Computed values

At the G0W0 from r²SCAN level, Sb1 Sn4 (P-3m1) shows an inelastic mean free path of electrons at 5 eV by G0W0 of 2.2 nm.
According to G0W0 from r²SCAN, chalcopyrite TlAgSe2 (I-42d) has an inelastic mean free path of electrons at 5 eV by G0W0 of 1.8 nm, a lifetime of holes at 2 eV by G0W0 of 7.1 fs and an inelastic mean free path of holes at 2 eV by G0W0 of 1.79 nm.